Computed values

Calculations on Eu3InO in Pm-3m with DFT-r2SCAN yield a cell volume of 127.4 Å³ and a number of atoms in the cell of 5.
Calculations on CdHgZn3S5 in Pm with SevenNet-l3i5 (machine-learned potential) yield a cell volume (20 atoms) of 453.5 Å³ and a volume per atom of 22.68 Å³.
Calculations on Hg2SSe in P3m1 with r2SCAN+rVV10 yield a cell volume of 110.0 Å³ and a number of formula units Z of 1.
Calculations on Hg8SeTe7 in Pmm2 with PET-OMAD-S (machine-learned potential) yield a cell volume of 542.2 Å³ and a number of formula units Z of 1.
With DFT-r2SCAN, we obtain for Cd5S3SeTe in Imm2 a cell volume of 557.2 Å³, a number of formula units Z of 2 and a volume per atom of 27.86 Å³.
Calculations on CeRhAl4Si2 in P4/mmm with DFT-r2SCAN yield a cell volume of 142.6 Å³ and a number of formula units Z of 1.
With r2SCAN+U, we obtain for CrTiF6 in I4/mmm a cell volume of 248.3 Å³, a number of formula units Z of 2 and a volume per atom of 15.52 Å³.
Calculations on ScCo2NiC in P4/mmm with PET-OMat-S (machine-learned potential) yield a cell volume of 56.05 Å³ and a number of formula units Z of 1.
With DFT-PBEsol, we obtain for Sc2TaZn6 in P6/mmm a cell volume (Z = 1) of 142.7 Å³.
With DFT-r2SCAN, we obtain for SnPbSi2O8 in C2/m a cell volume (Z = 2) of 246.4 Å³.
Calculations on YRh2Al5 in Immm with DFT-r2SCAN yield a cell volume (Z = 2) of 278.9 Å³.
With DFT (LDA), we obtain for In2NAs in P-4m2 a cell volume (Z = 1) of 83.27 Å³.
Calculations on RuNi2Cu in R3m with PET-OMat-S (machine-learned potential) yield a cell volume (hexagonal axes) of 143.7 Å³ and a number of formula units Z of 3.
Calculations on lead metavanadate in Pnma with DFT-r2SCAN yield a cell volume (Z = 4) of 456.5 Å³ and a volume per atom of 12.68 Å³.
With DFT-HSE06, we obtain for Cd3Zn2S4Se in R3m a cell volume (hexagonal axes) of 715.4 Å³ and a number of formula units Z of 3.
With DFT-r2SCAN, we obtain for CsNaSiF6 in P4/nmm a cell volume (Z = 2) of 301.3 Å³ and a volume per atom of 16.74 Å³.
With r2SCAN+rVV10, we obtain for LaScSnO5 in P21/c a cell volume (Z = 4) of 411.5 Å³ and a volume per atom of 12.86 Å³.
Calculations on BaSrTaMoO6 in P6_3/mmc with DFT-r2SCAN yield a cell volume of 544.8 Å³ and a number of atoms in the cell of 40.
With EAM (force field), we obtain for FePtNi2 in Pm a cell volume (12 atoms) of 138.9 Å³.
Calculations on CdHgAsF in P-6m2 with PBE+D3 yield a cell volume (4 atoms) of 94.55 Å³.
Calculations on NbAl2C3 in P-3m1 with r2SCAN+rVV10 yield a cell volume of 810.0 Å³ and a number of atoms in the cell of 72.
With DFT-r2SCAN, we obtain for Ca4Zn3HgAs4 in P1 a cell volume of 281.5 Å³, a number of formula units Z of 1 and a volume per atom of 23.45 Å³.
Calculations on La2Te2S in R-3m with vdW-DF-C09 yield a cell volume (hexagonal axes) of 502.1 Å³, a number of atoms in the cell of 15 and a volume per atom of 33.47 Å³.
With DFT-PBEsol, we obtain for B2 RhAl in Pm-3m a cell volume of 26.25 Å³, a number of atoms in the cell of 2 and a volume per atom of 13.13 Å³.